Simulation summary

r²SCAN run on bcc elemental iron finished: cell volume (2 atoms) = 23.48 Å³, volume per atom = 11.74 Å³
r²SCAN+rVV10 run on ordered Cs0.5Na0.5MnAs (P4/nmm, no. 129) finished: cell volume V = 290.0 Å³, number of atoms in the cell = 12
PBE run on CNi6V6 (Fd-3m, no. 227) finished: unit cell volume = 1203 Å³, number of atoms in the cell = 104
SevenNet-0 (machine-learned potential) run on Cu5Pd (P-62m, no. 189) finished: cell volume V (6 atoms) = 74.64 Å³